First-principles data

| formula | space group | theory | remark | magnetic moment per formula unit [μB] |
|---|---|---|---|---|
| Cs4RbGdTe4 | I222, orthorhombic | PBE | - | 7.0 |
| ScCoSi | Pnma, orthorhombic | r2SCAN | - | 0.00 |
| Fe3P | I-4 | revTPSS | - | 5.70 |
| Fe2CoPd3 | P2/m, monoclinic | LDA | another spin order may be lower | 8.60 |
| Mn5PtCo6 | Cmmm, orthorhombic | PBEsol | another spin order may be lower | 21.23 |
| Sc6Ni2Te | Immm, orthorhombic | r2SCAN | - | 0.50 |
| P2FeGaO6 | R3m, rhombohedral | revPBE | another spin order may be lower | 5.0 |
| MgO2H2(O2) | P21/c, monoclinic | r2SCAN | - | 0.00 |
| Y3Ru4Al12 | P63/mmc, hexagonal | r2SCAN | the magnetic order is undecided | 0.74 |
| NaLi3S2 | P21/m | r²SCAN+rVV10 | - | 0.00 |
| La12Mn2Ag3Zn2 | Immm | r2SCAN | - | 0.00 |
| RuCo5 | Cmmm, orthorhombic | r2SCAN | another spin order may be lower | 10.38 |